{"formula": "(0 0 1)-oriented ordered Mg0.2Hg0.8Te surface", "sg": "I-4m2", "case": "half a plane of Hg termination above Te and Mg, from the bulk band edges", "xc": "r²SCAN+rVV10", "CBM depth below vacuum [eV]": 5.1}